Simulation summary

TaCo4Al5 in P4/mmm, #123 | HISS | cell volume (Z = 1) 119.8 Å³
TiSi2O6 in C2, #5 | PBEsol | unit cell volume (Z = 2) 265.5 Å³ | volume per atom 14.75 Å³
Li2NbN2 in P-3m1 | r2SCAN+D4 | unit cell volume 45.95 Å³ | number of formula units Z 1
TaNbN in Cm, #8 | r²SCAN | cell volume V 241.1 Å³ | number of formula units Z 6